Simulation summary

With r2SCAN+rVV10, we obtain for Mg2Pt2W3MoS16 (#35) a magnetic moment of 0.00 μB per formula unit.
Calculations on NiFe2TiO6 (#148) with r2SCAN+rVV10 yield a magnetic moment of 0.00 μB per formula unit.
With r2SCAN, we obtain for MgOsSi2 (#63) a magnetic moment of 0.00 μB per formula unit.
With r2SCAN, we obtain for Pt2RhO4 (#131) (remark: the magnetic order is undecided) a magnetic moment of 0.00 μB per formula unit.
With r2SCAN, we obtain for Ta5N6 (#12) a magnetic moment of 0.00 μB per formula unit.
Calculations on TlHS (#26) with vdW-DF-cx yield a magnetic moment of 0.00 μB per formula unit.
With PBEsol, we obtain for Cs2KMoI6 (Fm-3m) (remark: another spin order may be lower) a magnetic moment of 3.0 μB per formula unit.
With r2SCAN, we obtain for AcCrOSe2 (C2/m) a magnetic moment of 0.00 μB per formula unit.
With EV93, we obtain for KMnCl3 (#11) (remark: not the ground state) a magnetic moment of 5.0 μB per formula unit.
With r2SCAN+U, we obtain for NaMo2F7 (Fm-3m) a magnetic moment of 0.00 μB per formula unit.
With PBE0, we obtain for YCrF6 (R-3) (remark: other calculations of this phase find no net moment) a magnetic moment of 3.00 μB per formula unit.
With r2SCAN, we obtain for Ta3WSiB4 (#59) a magnetic moment of 0.00 μB per formula unit.
With r2SCAN+U, we obtain for CoSnBr5F (#4) (remark: the magnetic order is undecided) a magnetic moment of 0.00 μB per formula unit.
With r2SCAN, we obtain for cubic BaPbO3 a magnetic moment of 0.00 μB per formula unit.
With r2SCAN, we obtain for Mn6GaSn (P-6m2) a magnetic moment of 12.52 μB per formula unit.
Calculations on Pb8Zr7SnO24 (#221) with r2SCANh yield a magnetic moment of 0.00 μB per formula unit.
With r2SCAN+rVV10, we obtain for Gd2CoIrB4 (P21/m) a magnetic moment of 0.00 μB per formula unit.
Calculations on LaCrOSe2 (#62) with r2SCAN (remark: the magnetic order is undecided) yield a magnetic moment of 3.0 μB per formula unit.
Calculations on BaMnWO6 (#149) with WC yield a magnetic moment of 3.00 μB per formula unit.
Calculations on TaFeP (#62) with PBE yield a magnetic moment of 0.00 μB per formula unit.
Calculations on AcAgO2 (#166) with r2SCAN+rVV10 yield a magnetic moment of 0.00 μB per formula unit.
Calculations on Ca2ZnH6 (Fm-3m) with r2SCAN yield a magnetic moment of 0.00 μB per formula unit.
Calculations on Ti4Co3 (R-3) with r2SCAN yield a magnetic moment of 3.65 μB per formula unit.
With LDA+U, we obtain for PbNiC2O6 (R-3m) (remark: another spin order may be lower) a magnetic moment of 2.0 μB per formula unit.